Simulation summary

| formula | space group | method | remark | result |
|---|---|---|---|---|
| BaCuTe2 | #119 | r²SCAN+rVV10 | - | volume of the unit cell 238.9 Å³; number of formula units Z 2 |
| AlB2-type VB2 | P6/mmm | vdW-DF-cx | - | unit cell volume (3 atoms) 23.10 Å³ |
| La11In8Ga12ZrO48 | F222 | DFT-r2SCAN | - | cell volume 4314 Å³; number of formula units Z 4; volume per atom 13.48 Å³ |
| Y6In2GaP3 | C2/m | PET-OMat-S (machine-learned potential) | - | cell volume 616.9 Å³; number of formula units Z 2 |
| Al3As5Ga2 | #8 | HSE03 | - | unit cell volume 460.4 Å³; number of formula units Z 2; volume per atom 23.02 Å³ |
| CoPt7 | #225 | DFT-PBEsol | - | volume of the conventional unit cell (32 atoms) 467.3 Å³ |
| CrGeSTe | R-3m | DFT-HSE06 | doubtful: it relaxed to a cell whose proportions differ from the given one's by over 8% | volume of the conventional unit cell (hexagonal axes) 545.6 Å³; number of formula units Z 6 |
| CuNbTi2 | #225 | optB86b-vdW | - | volume of the unit cell (16 atoms) 247.8 Å³ |
| NbSn2 | #180 | DFT-r2SCAN | - | cell volume (9 atoms) 186.3 Å³; volume per atom 20.70 Å³ |
| Cs3NbSeTe3 | R3m | PET-OMat-S (machine-learned potential) | - | unit cell volume (hexagonal axes) 1181 Å³; number of formula units Z 3 |
| F7KLu2 | #65 | DFT-r2SCAN | - | unit cell volume 293.0 Å³; number of formula units Z 2 |
| B2 RhZn | - | DFT-r2SCAN | - | unit cell volume 26.60 Å³; number of atoms in the cell 2 |
| O40SnSr15W8 | #1 | DFT-r2SCAN | - | unit-cell volume (Z = 1) 894.1 Å³ |
| N6Re3Sc | #182 | DFT-r2SCAN | - | unit cell volume (20 atoms) 225.6 Å³; volume per atom 11.28 Å³ |
| Nb6GaSn | Pm-3 | DFT-PBEsol | - | volume of the unit cell 139.7 Å³; number of formula units Z 1; volume per atom 17.46 Å³ |
| NaCl-type strontia | - | DFT (LDA) | - | unit-cell volume 129.9 Å³; number of atoms in the cell 8 |
| GaN4TaZn2 | #121 | DFT-r2SCAN | - | cell volume (16 atoms) 194.9 Å³; volume per atom 12.18 Å³ |
| Mn3Sn2V3 | #6 | DFT-PBEsol | - | volume of the unit cell (8 atoms) 112.1 Å³; volume per atom 14.01 Å³ |
| CuWSe4 | P2/c | DFT (LDA) | - | unit-cell volume 239.6 Å³; number of atoms in the cell 12; volume per atom 19.97 Å³ |
| CuTaO3 | C2/m | DFT-HSE06 | - | unit cell volume (40 atoms) 565.2 Å³ |
| FeRb2Se2 | #72 | DFT-PBEsol | - | cell volume V 613.2 Å³; number of formula units Z 4 |
| Hg2CdZnSeS3 | Cm | r²SCAN+rVV10 | - | unit-cell volume 392.0 Å³; number of formula units Z 2 |
| ZrCoGe | Pnma | DFT-HSE06 | - | unit cell volume (Z = 4) 182.5 Å³ |
| Ca2MgSe3 | P-3m1 | DFT (LDA) | - | unit cell volume 137.2 Å³; number of formula units Z 1; volume per atom 22.87 Å³ |
| VCo2 | P-3m1 | DFT-PBEsol | - | volume of the unit cell 32.81 Å³; number of atoms in the cell 3 |
| ordered CaCd0.5Zn1.5Se3 | #156 | PET-OMat-S (machine-learned potential) | - | volume of the unit cell (12 atoms) 341.0 Å³ |
| AgPbAs | P42/mmc | DFT-r2SCAN | - | unit-cell volume (Z = 2) 170.9 Å³ |
| forsterite (magnesium orthosilicate) | - | PET-MAD-S 1.6 (machine-learned potential) | - | cell volume V (Z = 4) 289.1 Å³ |
| Al2SiTe | #122 | r²SCAN+rVV10 | - | conventional cell volume 419.2 Å³; number of formula units Z 4 |
| ordered Rb0.5Li0.5HI2 | #23 | optB88-vdW | - | unit cell volume 541.9 Å³; number of atoms in the cell 16 |
| NbRu2 | #194 | PET-OMat-S (machine-learned potential) | - | unit cell volume (6 atoms) 91.41 Å³ |
| Ti2WCu | P4/mmm | EAM (force field) | doubtful: it relaxed to a cell whose proportions differ from the given one's by over 8% | volume of the conventional unit cell 63.37 Å³; number of formula units Z 1; volume per atom 15.84 Å³ |